{"formula": "SrCaCu4O6", "sg": "P2_1/m, #11", "xc": "SevenNet-l3i5 (machine-learned potential)", "unit cell volume [Å³]": 334.5, "number of formula units Z": 2, "volume per atom [Å³]": 13.94}
{"formula": "lithium zinc phosphide", "sg": "F-43m, #216", "xc": "PBEsol", "cell volume V [Å³]": 181.4, "number of atoms in the cell": 12}
{"formula": "ordered BaHf0.5Zr0.5O3", "sg": "P4/mmm, #123", "xc": "LDA", "unit cell volume [Å³]": 141.3, "number of atoms in the cell": 10}
{"formula": "lithium aluminum disulfide", "sg": "R-3m, #166", "xc": "r²SCAN", "volume of the conventional unit cell (hexagonal axes) [Å³]": 190.7, "number of formula units Z": 3, "volume per atom [Å³]": 15.89}
{"formula": "MnSnCl6", "sg": "R3", "xc": "rev-vdW-DF2", "volume of the conventional unit cell (hexagonal axes, Z = 3) [Å³]": 606.1, "volume per atom [Å³]": 25.26}
{"formula": "τ-manganese aluminum", "sg": "P4/mmm, #123", "xc": "r²SCAN", "volume of the unit cell (2 atoms) [Å³]": 26.91}
{"formula": "ZrPd7Ge2", "sg": "I4/mmm, #139", "xc": "r²SCAN", "unit cell volume [Å³]": 324.6, "number of atoms in the cell": 20}
{"formula": "Cd3PBrI2", "sg": "Pm", "xc": "MACE-MPA-0+D3(BJ) (machine-learned potential)", "cell volume V (7 atoms) [Å³]": 238.6, "volume per atom [Å³]": 34.08}
{"formula": "MgLi8", "sg": "I4/mmm, #139", "xc": "PBEsol", "conventional cell volume (18 atoms) [Å³]": 359.8, "volume per atom [Å³]": 19.99}
{"formula": "TaVRu2", "sg": "P4/mmm, #123", "xc": "PET-MAD-S 1.6 (machine-learned potential)", "cell volume V (Z = 1) [Å³]": 58.54}
{"formula": "TlGa3(BO3)4", "sg": "R32", "xc": "r²SCAN+rVV10", "unit cell volume (hexagonal axes, Z = 3) [Å³]": 568.2}
{"formula": "CeU2O7", "sg": "C2/m, #12", "xc": "r²SCAN+U", "unit cell volume [Å³]": 268.0, "number of formula units Z": 2, "volume per atom [Å³]": 13.40}
{"formula": "ilmenite-type MnNiO3", "sg": "R-3", "xc": "PET-OMat-S (machine-learned potential)", "remark": "not the ground state", "unit-cell volume (hexagonal axes) [Å³]": 297.0, "number of atoms in the cell": 30, "volume per atom [Å³]": 9.902}
{"formula": "Ca6Al2N", "sg": "C2/m, #12", "xc": "MACE-MPA-0 (machine-learned potential)", "cell volume V (18 atoms) [Å³]": 500.6, "volume per atom [Å³]": 27.81}
{"formula": "LiLa4AuO8", "sg": "Cmmm", "xc": "r²SCAN+D3(BJ)", "conventional cell volume [Å³]": 407.2, "number of atoms in the cell": 28}
{"formula": "NiSe2", "sg": "C2/m", "xc": "r²SCAN", "unit cell volume [Å³]": 325.3, "number of atoms in the cell": 18}
{"formula": "TlAgCdTe3", "sg": "Cm, #8", "xc": "r²SCAN+rVV10", "cell volume V (12 atoms) [Å³]": 415.3}
{"formula": "Ga2TiO5", "sg": "Cmcm, #63", "xc": "r²SCANh", "conventional cell volume [Å³]": 351.4, "number of atoms in the cell": 32, "volume per atom [Å³]": 10.98}
{"formula": "NiGaSn", "sg": "F-43m, #216", "xc": "WC", "conventional cell volume (Z = 4) [Å³]": 208.5}
{"formula": "SrAu2Sn2", "sg": "P2_1/m, #11", "xc": "r²SCAN", "volume of the unit cell [Å³]": 251.9, "number of formula units Z": 2}
{"formula": "In3GaSe2S2", "sg": "R3m", "xc": "MACE-MPA-0+D3(BJ) (machine-learned potential)", "volume of the unit cell (hexagonal axes) [Å³]": 653.4, "number of formula units Z": 3}
{"formula": "Mg4Hg4S5Se3", "sg": "R3m, #160", "xc": "PBEsol", "unit cell volume (hexagonal axes) [Å³]": 1215, "number of formula units Z": 3}
{"formula": "FeRuP", "sg": "Amm2, #38", "xc": "PBE", "conventional cell volume [Å³]": 225.3, "number of formula units Z": 6}
{"formula": "Cd3Al", "sg": "P-6m2, #187", "xc": "PBE", "unit cell volume [Å³]": 84.79, "number of formula units Z": 1}
{"formula": "C15 ScIr2", "sg": "Fd-3m", "xc": "MACE-MPA-0 (a learned potential that was trained on PBE), at its own relaxed structure and not DFT's", "unit cell volume (24 atoms) [Å³]": 402.2}
{"formula": "Cd5PbS4Se2", "sg": "P3m1, #156", "xc": "r²SCAN", "unit cell volume (Z = 1) [Å³]": 336.4}
{"formula": "SnBi2S2Te2", "sg": "I-4m2", "xc": "PBE", "volume of the unit cell [Å³]": 425.3, "number of formula units Z": 2, "volume per atom [Å³]": 30.38}
{"formula": "Rb4SrZnO4", "sg": "I222, #23", "xc": "r²SCAN", "cell volume (Z = 2) [Å³]": 421.8}
{"formula": "Ga7P2Bi4Sb", "sg": "R3m", "xc": "MACE-MPA-0 (machine-learned potential)", "volume of the unit cell (hexagonal axes, 42 atoms) [Å³]": 1208, "volume per atom [Å³]": 28.75}
{"formula": "Ni4H", "sg": "Pm-3m, #221", "xc": "r²SCAN", "unit-cell volume (5 atoms) [Å³]": 44.30, "volume per atom [Å³]": 8.860}
{"formula": "Li2BiVO6", "sg": "R3, #146", "xc": "PBEsol", "volume of the unit cell (hexagonal axes) [Å³]": 310.8, "number of atoms in the cell": 30, "volume per atom [Å³]": 10.36}
{"formula": "ScF3", "sg": "Pm-3m", "xc": "PBE", "volume of the unit cell (Z = 1) [Å³]": 67.07, "volume per atom [Å³]": 16.77}